Q: What does r²SCAN give for orthorhombic CaRu2B6 (Immm)?
A: The N_3d(E_F) of Ca in states/(eV·Ca atom) is 0.12, the N_4d(E_F) of Ru in states/(eV·Ru atom) is 0.96 and the N_2p(E_F) of B in states/(eV·B atom) is 0.19.

Task: estimate the r²SCAN result for monoclinic YRhZn3 (P21/m).
Answer: N_4d(E_F) of Y in states/(eV·Y atom) 0.75, N_4d(E_F) of Rh in states/(eV·Rh atom) 0.38 and N_3d(E_F) of Zn in states/(eV·Zn atom) 0.009

Q: What does r²SCAN give for tetragonal Ta2Pt9Ag (P4/mmm)?
A: The N_5d(E_F) of Ta in states/(eV·Ta atom) is 0.24, the N_5d(E_F) of Pt in states/(eV·Pt atom) is 0.41 and the N_4d(E_F) of Ag in states/(eV·Ag atom) is 0.20.

Q: What does r²SCAN give for tetragonal Hf8Ti2FeSb5 (I422)?
A: The N_5d(E_F) of Hf in states/(eV·Hf atom) is 0.69, the N_3d(E_F) of Ti in states/(eV·Ti atom) is 1.38, the N_3d(E_F) of Fe in states/(eV·Fe atom) is 1.05, the N_5s(E_F) of Sb in states/(eV·Sb atom) is 0.011 and the N_5p(E_F) of Sb in states/(eV·Sb atom) is 0.080.

Q: What does r²SCAN give for Th3HgC (Pm-3m)?
A: The N_6d(E_F) of Th in states/(eV·Th atom) is 0.72, the N_5f(E_F) of Th in states/(eV·Th atom) is 0.26, the N_5d(E_F) of Hg in states/(eV·Hg atom) is 0.034 and the N_2p(E_F) of C in states/(eV·C atom) is 0.079.

Task: estimate the r2SCAN+rVV10 result for hexagonal SrPdBi (P-6m2).
Answer: N_4d(E_F) of Sr in states/(eV·Sr atom) 0.25, N_4d(E_F) of Pd in states/(eV·Pd atom) 0.27, N_6s(E_F) of Bi in states/(eV·Bi atom) 0.016 and N_6p(E_F) of Bi in states/(eV·Bi atom) 0.72

Task: estimate the r²SCAN result for monoclinic Zr4Nb2C3Sb3 (C2/c).
Answer: N_4d(E_F) of Zr in states/(eV·Zr atom) 0.62, N_4d(E_F) of Nb in states/(eV·Nb atom) 0.80, N_2p(E_F) of C in states/(eV·C atom) 0.10, N_5s(E_F) of Sb in states/(eV·Sb atom) 0.018 and N_5p(E_F) of Sb in states/(eV·Sb atom) 0.40

Q: What does r²SCAN give for tetragonal AgAu2Al2 (P4/mbm)?
A: The N_4d(E_F) of Ag in states/(eV·Ag atom) is 0.049, the N_5d(E_F) of Au in states/(eV·Au atom) is 0.070 and the N_3p(E_F) of Al in states/(eV·Al atom) is 0.20.

Task: estimate the r2SCAN+rVV10 result for orthorhombic copper germanium telluride (Cu2GeTe3) (Fdd2).
Answer: N_3d(E_F) of Cu in states/(eV·Cu atom) 0.040, N_4s(E_F) of Ge in states/(eV·Ge atom) 0.046, N_4p(E_F) of Ge in states/(eV·Ge atom) 0.017, N_5s(E_F) of Te in states/(eV·Te atom) 0.004 and N_5p(E_F) of Te in states/(eV·Te atom) 0.087

Task: estimate the r²SCAN result for orthorhombic BaMgAg2Ga (Imm2).
Answer: N_5d(E_F) of Ba in states/(eV·Ba atom) 0.76, N_4d(E_F) of Ag in states/(eV·Ag atom) 0.054, N_4s(E_F) of Ga in states/(eV·Ga atom) 0.048 and N_4p(E_F) of Ga in states/(eV·Ga atom) 1.07

Task: estimate the r²SCAN result for orthorhombic BaRh5As2 (Immm).
Answer: N_5d(E_F) of Ba in states/(eV·Ba atom) 0.16, N_4d(E_F) of Rh in states/(eV·Rh atom) 0.53, N_4s(E_F) of As in states/(eV·As atom) 0.029 and N_4p(E_F) of As in states/(eV·As atom) 0.21

Task: estimate the r²SCAN result for orthorhombic NiPd2Te2 (Ibam).
Answer: N_3d(E_F) of Ni in states/(eV·Ni atom) 0.64, N_4d(E_F) of Pd in states/(eV·Pd atom) 0.35, N_5s(E_F) of Te in states/(eV·Te atom) 0.038 and N_5p(E_F) of Te in states/(eV·Te atom) 0.51

Q: What does r²SCAN give for tetragonal BaPd3As (P4/nmm)?
A: The N_5d(E_F) of Ba in states/(eV·Ba atom) is 0.17, the N_4d(E_F) of Pd in states/(eV·Pd atom) is 0.45, the N_4s(E_F) of As in states/(eV·As atom) is 0.015 and the N_4p(E_F) of As in states/(eV·As atom) is 0.75.

Q: What does r²SCAN give for tetragonal Cr3Si4 (I4/mmm)?
A: The N_3d(E_F) of Cr in states/(eV·Cr atom) is 0.75 and the N_3p(E_F) of Si in states/(eV·Si atom) is 0.047.

Task: estimate the r²SCAN result for cubic Sc12Cu6Sn (Im-3).
Answer: N_3d(E_F) of Sc in states/(eV·Sc atom) 1.04, N_3d(E_F) of Cu in states/(eV·Cu atom) 0.13, N_5s(E_F) of Sn in states/(eV·Sn atom) 0.012 and N_5p(E_F) of Sn in states/(eV·Sn atom) 0.15

Task: estimate the r²SCAN result for orthorhombic V5Cr5P6 (Amm2).
Answer: N_3d(E_F) of V in states/(eV·V atom) 0.96, N_3d(E_F) of Cr in states/(eV·Cr atom) 0.87 and N_3p(E_F) of P in states/(eV·P atom) 0.070